Calculated properties

monoclinic AuAsTe4 in C2/m by DFT-PBEsol -> conventional cell volume 312.8 Å³, number of formula units Z 2
MgY3Pd2CuAl2 in Amm2 by DFT (r2SCAN) -> conventional cell volume 362.9 Å³, number of atoms in the cell 18
monoclinic NiHf7O16 in C2/c by DFT (r2SCAN) -> conventional cell volume 1121 Å³, number of atoms in the cell 96
hexagonal CoRu5 in P-6m2 by DFT (r2SCAN) -> conventional cell volume (Z = 1) 78.72 Å³
monoclinic Rh4SbAs3 in Pm by DFT (r2SCAN) -> conventional cell volume 131.3 Å³, number of formula units Z 1, volume per atom 16.41 Å³
ScBiMn2O6 in R3 by DFT-PBE -> conventional cell volume (hexagonal axes) 356.5 Å³, number of formula units Z 3
orthorhombic TiAu3 in Fmmm by HSE03 -> conventional cell volume (16 atoms) 271.3 Å³
tetragonal SnSe2 in I4/mcm by r²SCAN+rVV10 -> conventional cell volume 305.5 Å³, number of formula units Z 4
orthorhombic HfVSi2 in Pmmm by optB88-vdW -> conventional cell volume (4 atoms) 62.44 Å³
monoclinic Rb2CaSnO4 in P2/m by DFT (r2SCAN) -> conventional cell volume (Z = 1) 127.7 Å³
tetragonal ErVO4 in I-4m2 by PET-OMat-S (machine-learned potential) -> conventional cell volume 162.7 Å³, number of formula units Z 2, volume per atom 13.56 Å³
FeZn2Al6 in P-62m by DFT-PBEsol -> conventional cell volume 132.0 Å³, number of atoms in the cell 9